r²SCAN predicts that Y7ScSi8 (Pmm2, no. 25) (middle pair) has a shortest distance between the two Sc atoms of 4.250 Å. r2SCAN+rVV10 predicts that BaSnO2 (Pmmn, no. 59) has a volume of 23.7 Å³/atom. r²SCAN predicts that Hf3RuAl3Ge2 (P-62m) has an interband ε2 (3 eV) of 21 and an interband ε2 (5 eV) of 12. r2SCAN+rVV10 predicts that a fcc Ag (111)/orthorhombic P (010) junction has a shortest distance across of 2.65 Å and an interface dipole of -0.0640 eV. HSE06 gives a neutral Nb interstitial in LiBa5Nb4O15 (R-3m) (25-atom cell) a density of states within about 0.4 eV of the Fermi level of 0.238 states/eV per atom. r2SCAN+U gives pauflerite (vanadium oxysulfate) a Neel temperature of 6.1 K, a mean field temperature of 13 K, a Curie Weiss temperature of -6.9 K, a magnon bandwidth of 8.2 meV, a fastest magnon speed of 2.0 km/s and a slowest magnon speed of 1.0 km/s. Experiment gives VO(SO4) (Pnma) a Néel temperature of 25 K (β). PBEsol gives ZnIn2GeAs4 (I-42m) a calculated band gap of 0.00 eV. HSE06 predicts that Ni3O4 (Fd-3m, no. 227) has a calculated gap of one spin of 5.18 eV. HSE06 gives C10H10Cl2CoN2O2 (C2/c, no. 15) a calculated least direct gap of 4.02 eV. HSE06 predicts that GaSnIrS2 (Cm, no. 8) has an electronic permittivity of 10.4, a refractive index of 3.23, a birefringence of 0.199, a reflectance below the gap of 0.278 and an electronic polarisability of 18.1 Å³ per formula unit. r2SCAN + SOC predicts that Na3PbIn3Br8 (R-3m, no. 166) has a valence spin splitting of 0.00 meV, a valence spin splitting coefficient α of 0.00 eV Å, a conduction spin splitting of 0.00 meV and a conduction spin splitting coefficient α of 0.00 eV Å. r2SCAN+rVV10 gives Tl2POF5 (I4mm, no. 107) an energy above hull of 77 meV/atom, a cohesive energy of 4.06 eV/atom, a density of 6.31 g/cm³ and a formation energy with spin-orbit coupling of -2.293 eV/atom.